Computed values

Calculations on YNiP [P$\bar{6}$m2] with r2SCAN meta-GGA yield a formation energy from the elements of -1.33 eV atom⁻¹.
With GGA-PBEsol, we obtain for CeAu2Ga2 [I4/mmm] a formation energy from the elements of -0.57 eV atom⁻¹.
With HSE06 hybrid DFT, we obtain for NbTi$_2$C$_2$N [P3m1] (remark: doubtful: it includes the strain energy of another functional's geometry) a formation energy from the elements of -1.14 eV atom⁻¹.
With r²SCAN+rVV10, we obtain for a chemically disordered alloy of Sn(S$_{1-x}$Te$_x$)$_2$ (x = 0.2595) [P$\bar{3}$m1] a formation energy from the elements of -0.39 eV atom⁻¹.
With RPBE, we obtain for CsCu2I3 [Cmcm] a formation energy from the elements of -0.63 eV atom⁻¹.
With DFT-LDA, we obtain for Li5BrI4 [I4/mmm] (remark: doubtful: it includes the strain energy of another functional's geometry) a formation energy from the elements of -1.55 eV atom⁻¹.
Calculations on V$_3$CoRh$_2$ [Cmmm] with r2SCAN meta-GGA yield a formation energy from the elements of -0.28 eV atom⁻¹.
Calculations on PrZr3F15 [R3m] with r2SCAN meta-GGA yield a formation energy from the elements of -4.11 eV atom⁻¹.
With r²SCAN+rVV10, we obtain for C$_8$H$_7$NO$_2$S [P2$_1$/c] a formation energy from the elements of -0.10 eV atom⁻¹.
Calculations on YVSeS3 [P-1] with r²SCAN+rVV10 yield a formation energy from the elements of -1.40 eV atom⁻¹.
Calculations on Y2Ag2SeS3 [Cm] with r2SCAN meta-GGA yield a formation energy from the elements of -1.53 eV atom⁻¹.
Calculations on Cd$_2$Sc$_2$O$_5$ [P$\bar{3}$] with r2SCAN meta-GGA yield a formation energy from the elements of -2.61 eV atom⁻¹.
With r2SCAN meta-GGA, we obtain for TlBiS$_2$ [R$\bar{3}$m] a formation energy from the elements of -0.49 eV atom⁻¹.
With r²SCAN+rVV10, we obtain for CoOs(NH$_3$)$_6$(SCN)$_6$ [P$\bar{1}$] a formation energy from the elements of -0.15 eV atom⁻¹.
Calculations on NiPd2Cu [Fm-3m] with r2SCAN meta-GGA yield a formation energy from the elements of -0.02 eV atom⁻¹.
With r²SCAN+rVV10, we obtain for Ga$_4$As$_4$H$_4$ICl$_3$ [Pm] a formation energy from the elements of -0.51 eV atom⁻¹.